Computed values

Cd7In5 (C2/m)
functional: DFT (r2SCAN)
cell volume: 590.2 Å³
number of atoms in the cell: 24
volume per atom: 24.59 Å³

Na2Ni3(PO4)2(OH)2 (C2/m)
functional: r2SCAN+U
cell volume (Z = 2): 387.6 Å³

Y3Cu2 (Cmmm)
functional: r2SCAN+SOC
cell volume (Z = 2): 241.7 Å³

Zr$_2$Sn (I4/mmm)
functional: r2SCAN+rVV10
cell volume: 133.9 Å³
number of formula units Z: 2

Ge$_3$Si$_2$C$_3$ (Fmm2)
functional: DFT (PBEsol)
cell volume: 425.6 Å³
number of formula units Z: 4
volume per atom: 13.30 Å³

SnMn2YSi (No. 63)
functional: DFT (PBEsol)
cell volume (Z = 4): 349.3 Å³

Ge3Se (Cmcm)
functional: optPBE-vdW
cell volume: 350.9 Å³
number of atoms in the cell: 16

LaPt$_2$GaGe (I4mm)
functional: PET-OMAD-S (machine-learned potential)
cell volume: 189.5 Å³
number of formula units Z: 2
volume per atom: 18.95 Å³